Simulation summary

Fd-3m MgRh2O4 (110)/P21/m ZrS3 (001) heterointerface by r²SCAN+rVV10 with HSE06 band edges → valence offset (film less substrate) 0.44 eV, conduction offset (film less substrate) 1.59 eV
LaSc3Ag2 [P4/mmm] by DFT-r2SCAN → permittivity at 633 nm (ε1) -5.3, permittivity at 633 nm (ε2) 16
Nb2CuZn [P4/mmm] by DFT-r2SCAN → permittivity at 633 nm (ε1) 2.8, permittivity at 633 nm (ε2) 19
Sc3SnB [Pm-3m] by DFT-r2SCAN (remark: may be too low, without LO-TO splitting) → highest phonon frequency 580 cm-1
KNaNpO3 [P21/m] by r²SCAN+U → site moments (Np) 2.47 μB
FeNb3Zr2 [R-3m] by DFT-r2SCAN → shear modulus 48.3 GPa, Young's modulus 130 GPa, Poisson ratio 0.35, density 7.59 g/cm³, hydrostatic bulk modulus 141 GPa, universal anisotropy index 0.29
Ni12Ta3Ti [Fmm2] by DFT-r2SCAN → energy of formation -0.35 eV/atom
Ag2BeS4Si [I-42m] by DFT-PBEsol → mean electronic relative permittivity 6.808, long-wavelength refractive index (mean over directions) 2.609, birefringence (extraordinary less ordinary index) 0.215
AmBr6Cs2Cu [Fm-3m] by r²SCAN+rVV10 → colour CIELAB (L*) 38, colour CIELAB (a*) -2, colour CIELAB (b*) -3, colour CIELAB (C*) 4
Ga2LaO6Y [Pmc21], 600 K by DFT-r2SCAN → frequency below which heat is carried in 100 nm grains (50%) 72 cm-1, frequency below which heat is carried in 100 nm grains (90%) 298 cm-1
C26H18I2N2Pd [P-1] by r²SCAN+rVV10 → mean electron mass 4.10 m_e
Ga3PtY2 [Fmmm] by DFT-r2SCAN → mean Bader charge (Y) 1.72 e, mean Bader charge (Pt) -1.75 e, mean Bader charge (Ga) -0.56 e